Computed values

cubic gold(111)/orthorhombic niobium monoboride (001) was studied in r2SCAN+rVV10, where its work of separation equals 2.91 J/m², its shortest distance across equals 2.21 Å and its contact potential equals 1.74 eV.

cubic boron phosphide (110)/cubic yttrium oxide (110) was studied in r2SCAN+rVV10, where its work of separation equals 0.97 J/m², its shortest distance across equals 1.45 Å and its interface dipole equals 2.42 eV.

trigonal ditantalum nitride (10-10)/monoclinic molybdenum ditelluride (001) was studied in r2SCAN+rVV10, where its work of separation equals 1.54 J/m², its shortest distance across equals 2.73 Å and its contact potential equals -0.432 eV.

titanium dioxide (112) [I4_1/amd]/orthorhombic bismuth sulfide (100) was studied in r2SCAN+rVV10, where its work of separation equals 0.318 J/m², its shortest distance across equals 2.57 Å and its interface dipole equals 0.474 eV.

Within r2SCAN+rVV10, orthorhombic IrGe(101)/tungsten(110) [Im-3m] is found to have a work of separation of 4.68 J/m², a shortest distance across of 2.54 Å and a contact potential of 0.143 eV.

Within r2SCAN+rVV10, cubic cobalt aluminide (111)/rhombohedral yttrium oxyfluoride (0001) (remark: this method failed a lab check: work of separation) is found to have a work of separation of 1.12 J/m².

tetragonal zinc germanium arsenide (101)/hexagonal beryllium oxide (10-10) was studied in r2SCAN+rVV10, where its work of separation equals 0.45 J/m², its shortest distance across equals 2.04 Å and its interface dipole equals 0.46 eV.

rhombohedral SrSn2As2(0001)/tetragonal molybdenum dioxide (101) was studied in r2SCAN+rVV10, where its work of separation equals 0.743 J/m² and its shortest distance across equals 2.46 Å.